r2SCAN predicts that the Ba₅Te₃I₃(0 0 1) surface [#12] has an E_surf of 0.20 J m⁻².
r2SCAN gives a Ni_{Si} center in Sc₅Si₃ [#193] (1 out of 12) a near-Fermi-level density of states (DOS, window half-width ≈ 0.4 eV) of 0.674 states/eV per atom.
r2SCAN predicts that Sr₃Pd₂Ga₃ [#63] has a Bader partial charge averaged over Sr sites of 1.32 e, a Bader partial charge averaged over Pd sites of -1.22 e and a Bader partial charge averaged over Ga sites of -0.50 e.
r²SCAN + SOC gives C₇H₁₃InO₂ [#2] a spin-splitting energy ΔE (VB) of 0.00 meV, a k-linear spin-splitting coefficient of the valence band of 0.00 eV Å, a conduction-band spin splitting of 0.00 meV and a spin-splitting coefficient α for conduction electrons of 0.00 eV Å.
SOGGA11 gives CaSnSeO₆ [#149] an average electron effective mass of 0.73 m0.
r2SCAN predicts that Pd₄AgAu₃ [#10] has an ε2^inter(0.5 eV) of 69, an ε2^inter(0.75 eV) of 49, an ε2^inter(1 eV) of 36, an ε2^inter(1.25 eV) of 28, an ε2^inter(1.5 eV) of 24 and an ε2^inter(2 eV) of 17.
r2SCAN gives Sm₂US₅ [#62] (at T = 600 K) an a-axis lattice thermal conductivity of 1.1 W/mK, a lattice thermal conductivity κl in the b direction of 1.4 W/mK and a κ_lat (c axis) of 1.2 W/mK.
r2SCAN predicts that BiNbO₄ (bismuth niobate) [#5] has a Bader partial charge averaged over Bi sites of 2.04 e, a Bader partial charge averaged over Nb sites of 2.81 e and a Bader partial charge averaged over O sites of -1.21 e.
r²SCAN + SOC predicts that Ag₂BeSnSe₄ [#82] has a valence-band spin-orbit splitting ΔSO of 0.23 eV, a spin-splitting energy ΔE (VB) of 38 meV, a k-linear spin-splitting coefficient of the valence band of 0.41 eV Å and a conduction-band spin splitting of 0.00 meV.
r²SCAN+U gives ScWMoO₆ [#163] a modulus of rigidity of 96.1 GPa, a Young's modulus (Y) of 246 GPa, a Poisson's ratio σ of 0.28, a crystallographic density Dx of 6.66 g/cm^3, a bulk modulus (K) of 175 GPa and a universal elastic anisotropy index of 0.57.
AK13 gives Ba4SrO5 [I4/m] (+2.25% shear strain between [110] and [001]) an average high-frequency dielectric constant of 3.648 and a long-wavelength refractive index n∞ averaged over polarisation directions of 1.910.
r2SCAN gives Ra₂P₂S₆ [#14] a crystallographic density Dx of 4.29 g/cm^3, an E_compound − E_competing phases of -63 meV atom⁻¹ and an atomisation energy per atom of 4.10 eV/atom.
PET-MAD, on structures that it relaxed and DFT didn't predicts that the ZrTi₅N₆(1 3 1) surface [#12] (remark: on (131), with the saddle 0.36 eV below the gas) has a dissociative adsorption barrier of gas-phase H₂O (MLIP, on MLIP-relaxed structures) of 0.00 eV.
r2SCAN gives TbCoSi₃ [#107] a compression modulus of 133 GPa.
r2SCAN gives Na₂Ti₃O₇ (sodium trititanate) [#11] a Bader partial charge averaged over Na sites of 0.89 e, a Bader partial charge averaged over Ti sites of 2.30 e and a Bader partial charge averaged over O sites of -1.24 e.
HSE06 gives palmierite-type strontium orthovanadate a calculated direct band gap of 5.427 eV. As measured, Sr3V2O8 (R-3m) has an optical gap of 3.85 eV (rhombohedral, fundamental absorption boundary, optical absorption).
r²SCAN+U shifted to the HSE06 gap predicts that TlHg2UCl6 [Fm-3m] has a coefficient of direct absorption for 589 nm light of 1.4 per μm and a theoretical maximum power conversion efficiency of a 0.5 μm thick solar cell from direct absorption of 14.0 %.
PBEsol predicts that SrGeF [R-3m] has an enthalpy of formation of -2.20 eV/atom.
HSE06 gives HfTa2WO10 [P4mm] a lowest optical phonon frequency at Γ (imaginary shown as negative) of 53.03 1/cm.
r2SCAN gives ScHf₂Pt₉ [#123] an unscreened Drude plasma frequency ħω_p of 3.38 eV, a solar absorptance of an opaque sample of 46 %, a visible transmittance T_vis at a film thickness of 10 nm of 14 %, a hyperbolic bandwidth of 0.00 eV and a mean ε2 over 800–2500 nm (interband only, no Drude term) of 15.
r2SCAN predicts that the Li₁₅AgTa₁₆O₄₈(0 0 1) surface [#2] (remark: may be polar) has an E_surf of 0.83 J m⁻².
r²SCAN+DMFT at 600 K with a fixed double counting, paramagnetic predicts that Ta₂V₆Ru₁₆ZnGe₇ [#225] (double counting: fixed, bands: r2scan, kelvin: 600) has a paramagnetic DMFT band gap of 0.0 eV, a maximum persistent local magnetic moment along one axis in the paramagnetic state (DMFT) of 0.82 μB and a maximum instantaneous local moment along a single axis (DMFT) of 1.92 μB.
HSE06 gives Ge on Nb's site in amorphous Nb2O5 (mean over sites) (remark: this method failed its lab check; a learned potential made the glass) a trap level Et − Ev (0/-1) of 1.14 eV, a trap depth Ec − Et (0/-1) of 3.17 eV, a trap level Et − Ev (-1/-3) of 3.88 eV and a trap depth Ec − Et (-1/-3) of 0.44 eV.
r2SCAN gives Sc₄CoTe [#11] an enthalpy of formation of -0.51 eV/atom.
r2SCAN predicts that Zr₁₂CuAl₃ [#123] has an ε2^inter(0.5 eV) of 72, an ε2^inter(0.75 eV) of 67, an ε2^inter(1 eV) of 54, an ε2^inter(1.25 eV) of 41, an ε2^inter(1.5 eV) of 34 and an ε2^inter(2 eV) of 21.
r2SCAN predicts that Sr₂LaPtO₆ [#225] has a color coordinate L* of 38, an a* value of 2, a b* of -7 and a C*ab of 7.
r²SCAN-L gives Li₉Mg₂CoO₃ [#164] (remark: doubtful: it includes the strain energy of another functional's geometry) an enthalpy of formation of -0.78 eV/atom.
r2SCAN gives ZrV₂Ru₅B₂ [#127] a magnetization M of 0.00 μ_B/atom.
r2SCAN gives Na3Sc2InS6 [C2/m] an EFG Vzz (Sc) of 0.23 ×10²¹ V/m², an asymmetry parameter η of the Sc EFG tensor of 0.10, a magnitude of CQ(Sc) of 1.22 MHz, a highest-frequency Sc NQR line of 0.261 MHz, an EFG Vzz (In) of 0.34 ×10²¹ V/m² and an asymmetry parameter η of the In EFG tensor of 0.18.
r2SCAN predicts that PrBC [P212121] has an average QTAIM atomic volume of Pr of 20.0 Å³, an average QTAIM atomic volume of B of 7.9 Å³ and an average QTAIM atomic volume of C of 17.5 Å³.
r²SCAN + SOC gives RhSi (rhodium silicide) [#14] (remark: The undoped crystal's own electrons and holes change the coefficient by 10 μV/K or more up to 10²⁰ per cm³ at 300 K, up to 10²¹ at 600 K and up to 10²¹ at 900 K, and the second set's often at heavier doping and lower temperature too. Those values, of which some even have their sign reversed, hang on the overlap, and on giving electrons and holes the same relaxation time. HSE06 gives these bands no gap) an intrinsic σ/τ at 300 K of 39 ×10¹⁸ per Ω m s, an intrinsic σ/τ at 600 K of 42 ×10¹⁸ per Ω m s and an intrinsic σ/τ at 900 K of 47 ×10¹⁸ per Ω m s.
r²SCAN+rVV10 shifted to the HSE06 gap gives Rb₂ZnBr₄ (rubidium tetrabromozincate) [#62] a long-wavelength refractive index of 1.72, a high-frequency dielectric constant of 2.96, a real part of the complex refractive index at 589 nm of 1.75, a long-wavelength birefringence of 0.021, an optical birefringence at 589 nm of 0.022 and a νd of 35.